crystal	space group	system	theory	result
Y$_{2}$OS$_{2}$	P2$_{1}$/c, No. 14	native Y interstitial	HSE06	acceptor ionization energy (0/1−) 3.45 eV; (0/1−) CTL below the CBM 0.13 eV
FrScSe$_{2}$O$_{8}$	P$\bar{3}$, No. 147	native Fr interstitial	r2SCAN with HSE06 band edges	(1+/1−) CTL above the VBM 4.30 eV; (1+/1−) CTL below the CBM 1.92 eV